Computed values

compound & symmetry & theory & result \\
\hline
NaCl-type strontium oxide & - & PET-OMat-S (machine-learned potential) & unit cell volume (8 atoms) 140.9 Å³ \\
ordered Ba$_{0.5}$Sr$_{0.5}$NbO$_3$ & Fm$\bar{3}$m & rSCAN & unit cell volume 548.9 Å³; number of atoms in the cell 40 \\